First-principles data

Formula & Symmetry & Functional & Result \\
\hline
C$_{12}$H$_8$Cl$_2$FeO$_4$S$_8$ & P$\bar{1}$ & r2SCAN+rVV10 & oxygen 2p occupation number per atom 4.6; DOS-weighted average of E − E$_{VBM}$ over occupied O 2p states -5.52 eV; sulfur 3p occupation number per atom 3.7; DOS-weighted average of E − E$_{VBM}$ over occupied S 3p states -4.69 eV; chlorine 3p occupation number per atom 5.6; DOS-weighted average of E − E$_{VBM}$ over occupied Cl 3p states -3.10 eV \\
platinum(IV) sulfate & P2$_1$/c & r2SCAN+rVV10 & platinum 5d occupation number per atom 7.8; DOS-weighted average of E − E$_{VBM}$ over occupied Pt 5d states -3.72 eV; sulfur 3p occupation number per atom 1.3; DOS-weighted average of E − E$_{VBM}$ over occupied S 3p states -6.27 eV; oxygen 2p occupation number per atom 4.7; DOS-weighted average of E − E$_{VBM}$ over occupied O 2p states -3.28 eV \\
Ba$_2$Cd$_2$Sb$_3$ & C2/m & r2SCAN+rVV10 & antimony 5p occupation number per atom 4.6; DOS-weighted average of E − E$_{VBM}$ over occupied Sb 5p states -2.14 eV \\
Fr2PtSb2 & Cmcm & r2SCAN+rVV10 & platinum 5d occupation number per atom 9.2; DOS-weighted average of E − E$_{VBM}$ over occupied Pt 5d states -2.09 eV; antimony 5s occupation number per atom 1.7; DOS-weighted average of E − E$_{VBM}$ over occupied Sb 5s states -8.65 eV; antimony 5p occupation number per atom 3.8; DOS-weighted average of E − E$_{VBM}$ over occupied Sb 5p states -1.91 eV \\
Eu$_5$O$_4$(SeO$_3$)$_2$Br$_3$ & C2/m & r2SCAN & bromine 4p occupation number per atom 5.4; DOS-weighted average of E − E$_{VBM}$ over occupied Br 4p states -1.25 eV; oxygen 2p occupation number per atom 4.8; DOS-weighted average of E − E$_{VBM}$ over occupied O 2p states -2.84 eV \\
In3Al & P4/mmm & r2SCAN & indium 5s occupation number per atom 1.3; band center ε_5s − E$_F$ of occupied In states -4.63 eV; indium 5p occupation number per atom 1.8; band center ε_5p − E$_F$ of occupied In states -3.81 eV; aluminum 3p occupation number per atom 1.8; band center ε_3p − E$_F$ of occupied Al states -4.05 eV \\
MgZrTi & Cmcm & r2SCAN & zirconium 4d occupation number per atom 3.4; band center ε_4d − E$_F$ of occupied Zr states -1.47 eV; titanium 3d occupation number per atom 2.9; band center ε_3d − E$_F$ of occupied Ti states -1.19 eV \\
Ba$_3$Ce$_2$UN$_6$ & C2/m & r2SCAN & barium 5p occupation number per atom 5.9; band center ε_5p − E$_F$ of occupied Ba states -13.68 eV; cerium 5d occupation number per atom 1.7; band center ε_5d − E$_F$ of occupied Ce states -2.86 eV; cerium 4f occupation number per atom 0.9; band center ε_4f − E$_F$ of occupied Ce states -1.79 eV \\
Rb$_3$Fe(PO$_4$)$_2$ & C2/m & r2SCAN+U & rubidium 4p occupation number per atom 6.0; DOS-weighted average of E − E$_{VBM}$ over occupied Rb 4p states -9.05 eV; iron 3d occupation number per atom 5.6; DOS-weighted average of E − E$_{VBM}$ over occupied Fe 3d states -6.08 eV; phosphorus 3p occupation number per atom 1.1; DOS-weighted average of E − E$_{VBM}$ over occupied P 3p states -4.78 eV \\
Cs$_2$Se$_4$S & P$\bar{1}$ & r2SCAN+rVV10 & cesium 5p occupation number per atom 6.0; DOS-weighted average of E − E$_{VBM}$ over occupied Cs 5p states -8.47 eV; selenium 4p occupation number per atom 4.4; DOS-weighted average of E − E$_{VBM}$ over occupied Se 4p states -2.56 eV; sulfur 3p occupation number per atom 4.3; DOS-weighted average of E − E$_{VBM}$ over occupied S 3p states -3.80 eV \\
Y$_2$ScZrN$_4$ & P2/m & r2SCAN & nitrogen 2p occupation number per atom 4.2; band center ε_2p − E$_F$ of occupied N states -3.93 eV \\
Ba2Ag3Ga & Imm2 & r2SCAN & gallium 4p occupation number per atom 2.9; band center ε_4p − E$_F$ of occupied Ga states -1.54 eV \\